Computed values

Ti5CN4 (I4/mmm), (001) surface, 10.6 Å film by DFT-r2SCAN => DOS within ~0.2 eV of E_F 0.513 states/eV per atom
Ru3Co3Ni2Al4 (P2/m), Pd replacing Co (Pd_Co) (8-fold site), x_Pd = 16.7% by MS-PBEl => DOS within ~0.4 eV of E_F 0.703 states/eV per atom, degree of spin polarisation around E_F -2.23 %, maximum site-projected spin moment 1.320 Bohr magnetons
1T-VS2, -1.2% [11-20] uniaxial strain by HSE06+D3(BJ) => lowest ω_opt(Γ) (< 0 if imaginary) 208.4 cm⁻¹
Y3Sc2In3 (Immm) by DFT-r2SCAN => interband ε_2 at 0.5 eV 26, interband ε_2 at 0.75 eV 31, interband ε_2 at 1 eV 34, interband ε_2 at 1.25 eV 27, interband ε_2 at 1.5 eV 25, interband ε_2 at 2 eV 22
Ca2Mg3CdSb4 (Cm) by DFT-PBEsol => longitudinal sound velocity v_l (polycrystalline) 4.184 km/s, shear sound speed (polycrystalline) 2.428 km/s, Debye temperature from elastic wave velocities 264.7 K
BaCm2F8 (C2/m) by r2SCAN shifted to the HSE06 gap => refractive index (589 nm, 30° from c) 1.58, index of refraction at 19° to the a-axis for a wavelength of 589 nm 1.60, index of refraction for b-polarized light (589 nm) 1.60
Y2BiO2 (I4/mmm), (101) surface, half a plane of Bi termination above O by DFT-r2SCAN => outward relaxation of surface Bi atoms relative to the slab center -0.59 Å
Th2Fe17H3 (R-3m) by r2SCAN + SOC => magnetocrystalline anisotropy constant 6.80 MJ/m³, E_MCA 0.68 meV per magnetic atom, μ₀H_K 9.6 T, magnetic hardness parameter 1.64, BH_max limit 630 kJ/m³, spin-only magnetisation 1.78 T
Cs2KIn2I5 (C2/m) by DFT (LDA) => compression modulus 16 GPa
B5CN4 (Immm) by DFT-r2SCAN => compression modulus 120 GPa
Ba3MnTi2O9 (P63mc), temperature: 600 K by r2SCAN+U => upper cut-off frequency enclosing 50% of the integrated spectral thermal conductivity κ(ω) 61 cm⁻¹, upper cut-off frequency enclosing 90% of the integrated spectral thermal conductivity κ(ω) 220 cm⁻¹
TbMnO3 (Pnma) by RPBE (remark: the highest of several in any direction) => zone-center LO phonon frequency 638 cm⁻¹
NaInSiS4 (Cmcm) by DFT-r2SCAN => c-axis hole mass m_h,c 0.90 m₀, m*_h,a 1.8 m₀, hole effective mass along b 6.6 m₀
CuAgHgSnSe2Te2 (C2), -0.8% biaxial strain in the (010) plane by PET-OMat-S (machine-learned potential) => lowest ω_opt(Γ) (< 0 if imaginary) 25.77 cm⁻¹
Y7Rh2Te2 (Imm2) by DFT-r2SCAN => calculated E_g^SOC 0.00 eV
Cs6TaVTe8 (Pmn21) by r2SCAN+rVV10 => magnetization M 0.00 μB/atom
Li6NBr3 (P21/c) by DFT-r2SCAN => electron effective mass along a direction 13° from [100] 0.40 m₀, effective mass of electrons in the plane perpendicular to that direction 0.37 m₀
amorphous Si0.62Al0.26Li0.12O1.69 by r2SCAN+rVV10 (remark: a learned potential made the glass) => glass-limit thermal conductivity at room temperature from Cahill's formula 1.1 W/(m·K), high-temperature minimum thermal conductivity (Cahill model) 1.3 W/(m·K), longitudinal sound velocity v_l 5.99 km/s, transverse elastic wave velocity 3.54 km/s
RbMnS2 (I-4m2), constrained to the RbMnSe2 lattice by SCAN => DOS within ~0.2 eV of E_F 0.568 states/eV per atom, average v_F 2.693 10⁵ m/s, degree of spin polarisation around E_F 100 %, maximum site-projected spin moment 3.900 Bohr magnetons
CsRbP3 (Fmmm) by DFT-r2SCAN => band gap E_g neglecting spin-orbit coupling (r2SCAN) 1.01 eV
La3RhNTe (P21/m) by r2SCAN+rVV10 => heat of formation -1.32 eV/atom
BaSn(PO4)2 (P-3) by r2SCAN + SOC => SOC-induced valence-band spin splitting 0.00 meV, α (VB spin splitting) 0.00 eV Å, conduction-band spin splitting Δ_c 0.00 meV, linear spin-splitting coefficient of the conduction band 0.00 eV Å
Cs3SrCr2Cl9 (C2) by r2SCAN+U+rVV10 => effective valence band density of states (300 K) 4.2e+19 cm⁻³, spacing between the uppermost valence band and the next one of like spin 0.37 eV, energy spacing ΔE between the α- and β-spin valence-band tops 2.43 eV
C14H24Cl2N4O10 (P-1) by r2SCAN+rVV10 => stiffness matrix element C44 3.9 GPa, stiffness matrix element C55 4.3 GPa, stiffness matrix element C66 5.7 GPa, stiffness matrix element C14 -0.5 GPa, stiffness matrix element C15 1.0 GPa, stiffness matrix element C16 -0.2 GPa